r2SCAN+SOC gives p-type transport in AuInS (P21/c) (remark: The undoped crystal's own electrons and holes change the coefficient by 10 μV/K or more up to 10¹⁸ per cm³ at 900 K, and the second set's often at heavier doping and lower temperature too. Those values hang on the gap, and on giving electrons and holes the same relaxation time. r2SCAN usually makes a gap too narrow. HSE06 gives these bands a gap of 1.37 eV) a highest power factor over relaxation time (with a coefficient of at least 100 microvolt per K, 300 K) of 19 ×10¹⁰ W/(m K² s).
r²SCAN gives La3Mg3IrPd2 (P-62m) an electrons per atom (filled shells, Pd 4d) of 9.3 and a band centre from the Fermi level (filled shells, Pd 4d) of -3.39 eV.
optB88-vdW predicts that MoP2 (Cmc21) has a density of states within about 0.4 eV of the Fermi level of 0.180 states/eV per atom.
r2SCAN+rVV10 gives Y4PTe2Se (P2/m) (remark: metallic, and in good metals electrons carry most of the heat) a bulk over shear modulus of 1.64, a longitudinal sound speed of 4.89 km/s, a transverse sound speed of 2.83 km/s, a mean sound speed of 3.14 km/s, a Debye temperature of 316 K and a minimum lattice thermal conductivity of 0.67 W/(m K).
r²SCAN gives Sc3Au9Zn2 (Immm) an absorption of a small sphere in water (400 to 700 nm) of 21 μm²/μm³ and an absorption of a small sphere in water (700 to 1350 nm) of 4.6 μm²/μm³.
r²SCAN gives AuGeAs (C2) (temp. 300 K) a lattice thermal conductivity within one 100 nm grain (a) of 6.1 W/(m K), a lattice thermal conductivity within one 100 nm grain (b) of 9.4 W/(m K) and a lattice thermal conductivity within one 100 nm grain (c) of 10 W/(m K).
r2SCAN+rVV10 gives the hexagonal NbN(10-10)/orthorhombic PbO(100) interface a shortest distance across of 3.32 Å and an interface dipole of 0.53 eV.
r²SCAN predicts that RhIr5 (Cmmm) has a plasma frequency of 9.00 eV, a rms Fermi velocity of 6.93 ×10⁵ m/s, a resistivity times mean free path of 4.51 ×10⁻¹⁶ Ω m², a lowest plasma frequency of 8.50 eV, a highest plasma frequency of 9.47 eV and a resistivity times mean free path along best axis of 4.19 ×10⁻¹⁶ Ω m².
r²SCAN predicts that Hf4GaP (I422) has a bulk modulus of 143 GPa.
LDA predicts that Ga2Al3O8 (C2/m) (-2% (010) biaxial strain) has a theoretical band gap of 0.00 eV.
r2SCAN+rVV10 gives RaAtF (P4/nmm) a mean electron effective mass of 0.22 electron masses.
r2SCAN with HSE06 band edges predicts that an Al_Si center in Ca3Al2Si3O12 (Ia-3d) (remark: further charges may be stable) has a zero phonon line (electron capture at charge 0) of 5.32 eV, a relaxation energy (electron capture at charge 0) of 1.34 eV, a mean phonon energy (electron capture at charge 0) of 70 meV, a lower bound on the Huang Rhys factor (electron capture at charge 0) of 19.1, a classical barrier to nonradiative capture (electron capture at charge 0) of 2.96 eV and an emission peak if radiative (electron capture at charge 0) of 3.98 eV.
HSE gives WMo2Te2Se4 (P3m1) a theoretical least direct gap of 0.78 eV, a theoretical band gap with spin-orbit coupling of 0.47 eV and a theoretical least direct gap with spin-orbit coupling of 0.47 eV.
r²SCAN gives Sr5TaN4F2 (Amm2) a bulk over shear modulus of 2.29, a longitudinal sound speed of 4.52 km/s, a transverse sound speed of 2.37 km/s, a mean sound speed of 2.65 km/s, a Debye temperature of 297 K and a minimum lattice thermal conductivity of 0.73 W/(m K).
HSEsol gives rocksalt UO a net magnetic moment of 1.08 μB per atom.
r2SCAN+rVV10 predicts that C17H13BrClNO (P-1) has an electrons per atom (filled shells, C 2p) of 2.7, a band centre from the valence band top (filled shells, C 2p) of -5.35 eV, an electrons per atom (filled shells, H 1s) of 0.6, a band centre from the valence band top (filled shells, H 1s) of -6.57 eV, an electrons per atom (filled shells, O 2p) of 4.7 and a band centre from the valence band top (filled shells, O 2p) of -5.05 eV.
r²SCAN gives Mg4B6O13 (I-43m) an electron Frohlich coupling of 2.16, an electron polaron binding of 215 meV, an electron polaron mass of 0.95 m_e, a hole Frohlich coupling of 7.10 and a mean longitudinal polar phonon of 97 meV.
r²SCAN gives Zr2RhGa2 (P4/mbm) a wavelength (dip in reflectance) of 660 nm and a reflectance (dip in reflectance) of 48 %.
r²SCAN gives Zr3Cu2Zn9 (Immm) a reflectance (450 nm) of 47 %, a reflectance (550 nm) of 50 %, a reflectance (633 nm) of 53 % and a reflectance (650 nm) of 54 %.
r2SCAN+rVV10 predicts that the cubic BaO(100)/hexagonal WS2(0001) interface has a work of separation of 0.452 J/m², a shortest distance across of 3.47 Å and an interface dipole of -1.31 eV.
GGA-PBEsol predicts that Ba2PtAs2 (C2/m) has an elastic Debye temperature of 204.3 K.
r²SCAN gives Mg_C-N_C in C (Fd-3m) a transition level above valence band (+1/0) of 0.90 eV and a transition level above valence band (0/-1) of 1.73 eV.
r2SCAN+U+rVV10 predicts that C8H16Mn3N6O16 (P-1) has an elastic constant (C45) of -8.5 GPa, an elastic constant (C46) of 0.3 GPa and an elastic constant (C56) of 1.3 GPa.
r²SCAN predicts that La2Ag4GaAl3 (P-4m2) has a field gradient Vzz (La) of 5.43 ×10²¹ V/m², a field gradient's asymmetry (La) of 0.29, a quadrupole coupling size (La) of 27.1 MHz, a highest NQR line (La) of 5.75 MHz, a field gradient Vzz (Ga) of -3.78 ×10²¹ V/m² and a field gradient's asymmetry (Ga) of 0.00.